Q: What does r2SCAN+rVV10 give for TaCoSi in Pnma?
A: The shear modulus μ is 154 GPa and the modulus of elasticity in tension is 385 GPa.

Task: estimate the r2SCAN result for Ta5Au in Cmmm.
Answer: shear modulus μ 67.3 GPa, modulus of elasticity in tension 182 GPa, negative ratio of transverse to axial strain 0.35, volumetric mass density 17.2 g/cm³, bulk modulus (K) 207 GPa and AU 0.41